Formula  Symmetry  Functional  Remark  Result
Ti2Co5Be3  R-3m  r2SCAN meta-GGA  -  volume of the unit cell (hexagonal axes, 30 atoms) 307.5 Å³
Ni2CoAgIn2  Amm2  MACE-MPA-0 (machine-learned potential)  -  volume of the conventional unit cell (Z = 2) 213.1 Å³; volume per atom 17.76 Å³
TaNb2P3  Cc  DFT (PBEsol)  -  cell volume (Z = 4) 372.2 Å³
TiMo5  P4/mmm  EAM (force field)  -  cell volume V (6 atoms) 95.05 Å³
CoNiSi  P3m1  DFT (PBE)  -  unit cell volume 64.83 Å³; number of atoms in the cell 6
CaCu2In  Pmma  DFT (PBEsol)  -  unit cell volume (8 atoms) 148.9 Å³
BaCaTi2O6  Amm2  r2SCAN meta-GGA  -  conventional cell volume (20 atoms) 245.0 Å³; volume per atom 12.25 Å³
Ta4OsAu2  I4/mmm  r2SCAN meta-GGA  -  unit cell volume (Z = 2) 239.3 Å³
MgCdRh8Zn4Sn2  I4/mmm  DFT (PBEsol)  -  unit-cell volume (32 atoms) 462.3 Å³; volume per atom 14.45 Å³
Zr3SiO8  P2/m  rigid-ion Morse (force field)  -  volume of the conventional unit cell 139.9 Å³; number of atoms in the cell 12; volume per atom 11.65 Å³
zinc-blende burnt lime  -  OFR2  -  cell volume V (8 atoms) 139.8 Å³
WIrO4  P-421m  DFT (PBEsol)  -  conventional cell volume (12 atoms) 132.0 Å³
Fe5Zn  Cmmm  MACE-MPA-0 (machine-learned potential)  -  unit cell volume (Z = 2) 145.7 Å³
Ti2CS  P63/mmc  r2SCAN meta-GGA  -  volume of the unit cell (8 atoms) 99.68 Å³
Zn4Te3Se  Cm  MACE-MPA-0 (machine-learned potential)  doubtful: this method may have relaxed the cell to another structure than the given one  unit cell volume (16 atoms) 518.1 Å³
Nb4GaC2  R-3m  PET-MAD-S 1.6 (machine-learned potential)  -  cell volume (hexagonal axes, Z = 3) 302.2 Å³; volume per atom 14.39 Å³
NaLaIn2Cl6  R3  MS0  -  unit cell volume (hexagonal axes, 30 atoms) 952.0 Å³
CsRbH2Br3Cl  C2  HSE06 hybrid DFT  -  unit-cell volume (16 atoms) 531.8 Å³
manganese(III) arsenate  P-1  r2SCAN+U  -  unit cell volume (12 atoms) 166.0 Å³
divanadium pentoxide  I4/mmm  DFT (PBEsol)  -  unit cell volume 214.8 Å³; number of atoms in the cell 14
BiAs3  R-3m  r2SCAN meta-GGA  -  cell volume V (hexagonal axes, 24 atoms) 651.4 Å³
Ni5Al3  Im-3m  HSE06 hybrid DFT  -  unit-cell volume 181.6 Å³; number of formula units Z 2
rock-salt chromium(III) nitride  -  MACE-MPA-0 (machine-learned potential)  not the ground state  volume of the conventional unit cell (8 atoms) 69.22 Å³
C36 MgNi2  P63/mmc  r2SCAN meta-GGA  -  unit cell volume (Z = 8) 306.7 Å³; volume per atom 12.78 Å³